{"formula": "GaAlN2", "sg": "Pmmn", "xc": "LDA", "cell volume [Å³]": 70.05, "number of formula units Z": 2}
{"formula": "Hf3Zr2MnGaSb2", "sg": "Amm2", "xc": "r2SCAN", "cell volume [Å³]": 384.3, "number of formula units Z": 2}
{"formula": "Cd4O14SbTa3", "sg": "No. 166", "xc": "HSE06", "cell volume (hexagonal axes) [Å³]": 836.2, "number of formula units Z": 3}
{"formula": "Ba2CoO4 (barium cobalt oxide)", "sg": "No. 14", "xc": "PBE0", "cell volume [Å³]": 476.8, "number of formula units Z": 4, "volume per atom [Å³]": 17.03}
{"formula": "BaCrO4", "sg": "Pnma", "xc": "SCAN", "cell volume [Å³]": 366.5, "number of atoms in the cell": 24, "volume per atom [Å³]": 15.27}
{"formula": "Mn-Pt-Ga compound Mn5Pt2Ga", "sg": "No. 139", "xc": "r2SCAN", "cell volume (16 atoms) [Å³]": 231.4}
{"formula": "R8 germanium", "xc": "PET-OMat-S (machine-learned potential)", "cell volume (hexagonal axes) [Å³]": 520.3, "number of atoms in the cell": 24}
{"formula": "CsRbLi4Br6 (cesium rubidium lithium bromide)", "sg": "No. 12", "xc": "r2SCAN", "cell volume [Å³]": 684.6, "number of atoms in the cell": 24, "volume per atom [Å³]": 28.53}
{"formula": "MgC2", "sg": "I4/mmm", "xc": "r2SCAN", "cell volume [Å³]": 73.05, "number of formula units Z": 2}
{"formula": "Zr-V-W compound ZrVW", "sg": "No. 74", "xc": "r2SCAN", "cell volume (12 atoms) [Å³]": 209.6}
{"formula": "PdIrSi (palladium iridium silicide)", "sg": "No. 189", "xc": "PBEsol", "cell volume (Z = 3) [Å³]": 125.9}
{"formula": "ZnWO4", "sg": "P2/c", "xc": "PBE+U", "cell volume (Z = 2) [Å³]": 136.8}
{"formula": "Co3WN5 (cobalt tungsten nitride)", "sg": "No. 157", "xc": "r2SCAN", "cell volume [Å³]": 264.6, "number of formula units Z": 3, "volume per atom [Å³]": 9.800}
{"formula": "NbNi12Si3 (niobium nickel silicide)", "sg": "No. 123", "xc": "r2SCAN", "cell volume (16 atoms) [Å³]": 173.1, "volume per atom [Å³]": 10.82}
{"formula": "C4H5N3O4S", "sg": "No. 14", "xc": "r2SCAN+rVV10", "cell volume (68 atoms) [Å³]": 669.8}
{"formula": "RbLi2PaBr8 (rubidium lithium protactinium bromide)", "sg": "No. 12", "xc": "r2SCAN+rVV10", "cell volume (Z = 2) [Å³]": 888.5}
{"formula": "SrPH", "sg": "R3m", "xc": "WC", "cell volume (hexagonal axes) [Å³]": 180.3, "number of formula units Z": 3}
{"formula": "Ti3Se2Te4", "sg": "P3m1", "xc": "PBE+D3(BJ)", "cell volume [Å³]": 213.0, "number of atoms in the cell": 9}
{"formula": "Hg2Mg3S4Se2Zn", "sg": "No. 6", "xc": "PBEsol", "cell volume [Å³]": 287.5, "number of atoms in the cell": 12}
{"formula": "Zr-Ag-In-Al compound ZrAgInAl", "sg": "No. 47", "xc": "MS-B86bl", "cell volume [Å³]": 76.85, "number of formula units Z": 1}
{"formula": "ZnTiNb2O8 (zinc titanium niobium oxide)", "sg": "No. 3", "xc": "r2SCAN", "cell volume [Å³]": 132.5, "number of atoms in the cell": 12}
{"formula": "Ti-Ta-Cu compound Ti2TaCu3", "sg": "No. 10", "xc": "MACE-MPA-0 (machine-learned potential)", "cell volume (Z = 1) [Å³]": 87.50}
{"formula": "InGa3O6 (indium gallium oxide)", "sg": "No. 146", "xc": "SevenNet-l3i5 (machine-learned potential)", "cell volume (hexagonal axes, 30 atoms) [Å³]": 324.3}
{"formula": "Nb2Rh9Zn", "sg": "P4/mmm", "xc": "r2SCAN", "cell volume [Å³]": 170.6, "number of formula units Z": 1, "volume per atom [Å³]": 14.22}
{"formula": "Rb3Ac2Ta3O12", "sg": "R3m", "xc": "r2SCAN", "cell volume (hexagonal axes, Z = 3) [Å³]": 937.2, "volume per atom [Å³]": 15.62}
{"formula": "B3 beryllium selenide", "xc": "r2SCAN+rVV10", "cell volume [Å³]": 136.4, "number of formula units Z": 4}
{"formula": "WC-type niobium mononitride", "xc": "MACE-MPA-0 (machine-learned potential)", "cell volume [Å³]": 21.83, "number of formula units Z": 1}
{"formula": "W2Mo2S3Se5", "sg": "P3m1", "xc": "PBE+D3(BJ)", "cell volume [Å³]": 225.8, "number of atoms in the cell": 12}
{"formula": "Ca-La-Hf-Ir compound CaLa8Hf15Ir16", "sg": "No. 115", "xc": "r2SCAN", "cell volume [Å³]": 902.8, "number of atoms in the cell": 40}
{"formula": "InGa4AsP4", "sg": "I-4", "xc": "GFN1-xTB (tight binding)", "cell volume [Å³]": 462.6, "number of formula units Z": 2}
{"formula": "Li-Ca-Bi compound LiCaBi", "sg": "No. 194", "xc": "PBEsol", "cell volume (Z = 2) [Å³]": 151.3, "volume per atom [Å³]": 25.22}
{"formula": "La2AlO2 (lanthanum aluminum oxide)", "sg": "No. 139", "xc": "HSE06", "cell volume (Z = 2) [Å³]": 238.6, "volume per atom [Å³]": 23.86}